Calculated properties

When CdIn4P4S [R3m] (temperature: 300, grain: 20, mass of: Cd, mass: 65.4) is calculated with Boltzmann equation in PET-MAD, on a structure that the potential relaxed and DFT didn't, with Cd's mass set to 65.4, the orientationally averaged κ_ph at T = 300 K from the BTE with a machine-learned force field and an artificial mass for one element is 26.39 W/(m·K), the phonon thermal conductivity κ_ph in the best heat-conducting direction at 300 K with the mass of one atomic species altered (Boltzmann transport, machine learning interatomic potential) is 28.53 W/(m·K), the smallest eigenvalue of κ_lat (MLIP, phonon BTE, T = 300 K, one element's mass altered) is 22.10 W/(m·K), the lattice thermal conductivity anisotropy ratio κ_max/κ_min at 300 K (BTE, machine-learned potential, one element's mass changed) is 1.29, the average isotopically pure lattice thermal conductivity at 300 K (BTE, machine-learning potential, atomic mass of one element changed) is 26.67 W/(m·K) and the mean relative phonon linewidth at 300 K (BTE, machine-learning potential, one element's mass changed) is 0.94 %.
When h-BN (uniaxial strain ε = +0.75% along [1-100]) is calculated with G0W0+BSE, the lowest direct exciton binding energy is 0.841 eV, the optical gap (lowest bright exciton) is 5.739 eV and the BSE refractive index at 589 nm is 2.115. In experiments on unstrained BN (3-coordinated, P63/mmc), the refractive index is 1.952 (at 589 nm, mean over crystal directions). In experiments on unstrained BN (hexagonal, P63/mmc), the exciton binding energy is 130 meV, or 0.13 eV.
When Ba2P3 [P21/c] is calculated with r2SCAN+rVV10, the calculated direct band gap is 1.10 eV.
When PdSeO3 [P21/m] (T = 300 K) is calculated with r2SCAN+rVV10, the frequency below which phonons contribute 50% of κ_L is 51 cm-1 and the frequency below which phonons contribute 90% of κ_L is 186 cm-1.